Computed values

Compound  Space group  System  Method  Result
Am₂O₂(CO₃)  No. 63  -  r2SCAN  magnetisation μ0M 1.31 T
C₁₀H₁₄O₄Pt  No. 2  biaxial ε∥ = -0.5%, (001) plane  r²SCAN0  theoretical direct gap Eg,dir 4.564 eV
La₃Pd₂Pt₂Ge₄  No. 71  -  r2SCAN  unscreened Drude plasma energy 3.48 eV; unscreened plasma energy (minimum over polarisation directions) 2.79 eV; lowest plasmon energy 12.89 eV; fraction of incident sunlight absorbed by an opaque specimen 49 %; T_vis of a 10 nm film 42 %; bandwidth of hyperbolic dispersion 0.00 eV
SrZnSb₂  No. 139  -  r²SCAN+rVV10  unscreened Drude plasma energy 3.71 eV; unscreened plasma energy (minimum over polarisation directions) 0.66 eV; lowest plasmon energy 13.00 eV; fraction of incident sunlight absorbed by an opaque specimen 52 %; T_vis of a 10 nm film 51 %; bandwidth of hyperbolic dispersion 1.25 eV